Computed values

Formula  Space group  Theory  Result
Au3 Ba1 Ge1  P4/nmm  DFT (PBEsol)  conventional cell volume (10 atoms) 228.7 Å³
Mn1 Ru2 V1  Fm-3m  DFT (PBE)  unit cell volume (16 atoms) 216.5 Å³; volume per atom 13.53 Å³
NaBaP3O9·3H2O  P-1  r2SCAN meta-GGA  unit cell volume 544.2 Å³; number of formula units Z 2
Re2 S1 Se1 Te2  P3m1  DFT-LDA  volume of the conventional unit cell 120.6 Å³; number of formula units Z 1; volume per atom 20.09 Å³
Ta5Mo4Ni  P4/mmm  r2SCAN meta-GGA  cell volume (10 atoms) 162.0 Å³; volume per atom 16.20 Å³
nickel diantimonide  Pnnm  DFT (PBEsol)  volume of the unit cell 129.1 Å³; number of atoms in the cell 6
Au7 Nb1  Fm-3m  r2SCAN meta-GGA  volume of the unit cell (Z = 4) 565.1 Å³; volume per atom 17.66 Å³
Al2 Si2 Y1  P-3m1  SCAN  unit cell volume (5 atoms) 99.64 Å³
cubic VFeSb  -  DFT (PBEsol)  unit cell volume 187.4 Å³; number of formula units Z 4
Mg1 Se2 Sn1  P4mm  DFT-LDA  unit cell volume 101.4 Å³; number of formula units Z 1; volume per atom 25.34 Å³
Ca1 In1 Zn2  P4/mmm  HSE06 hybrid DFT  cell volume V (Z = 1) 89.25 Å³
Gd2 Pb1  P63/mmc  r2SCAN meta-GGA  cell volume 175.3 Å³; number of atoms in the cell 6
In4 Se3 Te1  P3m1  r2SCAN+rVV10  unit cell volume 248.6 Å³; number of formula units Z 1; volume per atom 31.08 Å³
Bi2 S2 Se1  Pnma  HSE06+D3  conventional cell volume (Z = 4) 491.0 Å³
N2 Nb1 Pa1  R-3m  r2SCAN meta-GGA  unit cell volume (hexagonal axes) 151.6 Å³; number of atoms in the cell 12
2H-molybdenum disulphide  -  r2SCAN+rVV10  unit cell volume (6 atoms) 108.4 Å³
Mg1 O4 Sc2  Fd-3m  MACE-MPA-0 (machine-learned potential)  unit-cell volume 684.9 Å³; number of atoms in the cell 56
InGaTe2  I222  r2SCAN meta-GGA  volume of the conventional unit cell 496.4 Å³; number of formula units Z 4; volume per atom 31.03 Å³
delafossite silver indium oxide  R-3m  revPBE+D3  volume of the unit cell (hexagonal axes) 179.4 Å³; number of atoms in the cell 12
Hf1 Li2 Mg1 N7 Y2 Zr2  R3m  r2SCAN meta-GGA  volume of the conventional unit cell (hexagonal axes) 531.0 Å³; number of atoms in the cell 45
inverse perovskite Sr3SnO  -  DFT-LDA  unit-cell volume (Z = 1) 127.4 Å³
Co1 Cu4 In7  Cmm2  MACE-MPA-0 (machine-learned potential)  unit cell volume 461.3 Å³; number of atoms in the cell 24; volume per atom 19.22 Å³
Cd3 Hg2 S1 Te4  R3m  N12  conventional cell volume (hexagonal axes) 986.4 Å³; number of formula units Z 3
Ag1 Na1 Se1  P4/nmm  DFT (PBEsol)  conventional cell volume (6 atoms) 127.0 Å³